First-principles data

When Zr8Al intermetallic (I4/mmm) is calculated with r2SCAN, harmonic, the upper edge divided by lower edge of the lowest-frequency gap in the r2SCAN phonon spectrum (set to 1 without a gap) is 1.21, the r2SCAN zero-point vibrational energy is 25.7 meV per atom and the r2SCAN vibrational entropy at 298 K is 335.7 J/(mol K).

When PdAl2 intermetallic (Fm-3m) is calculated with r2SCAN, harmonic, the upper edge divided by lower edge of the lowest-frequency gap in the r2SCAN phonon spectrum (set to 1 without a gap) is 1.19, the r2SCAN zero-point vibrational energy is 38.5 meV per atom and the r2SCAN vibrational entropy at 298 K is 85.2 J/(mol K).

When the barium niobium oxide Ba5Nb4O15 (P-3m1) is calculated with r2SCAN, harmonic, the upper edge divided by lower edge of the lowest-frequency gap in the r2SCAN phonon spectrum (set to 1 without a gap) is 1.05, the r2SCAN zero-point vibrational energy is 57.5 meV per atom and the r2SCAN vibrational entropy at 298 K is 571 J/(mol K).

When the iron iridium silicide Fe2IrSi (F-43m) is calculated with r2SCAN, harmonic, the upper edge divided by lower edge of the lowest-frequency gap in the r2SCAN phonon spectrum (set to 1 without a gap) is 1.33, the r2SCAN zero-point vibrational energy is 40.7 meV per atom and the r2SCAN vibrational entropy at 298 K is 107.6 J/(mol K).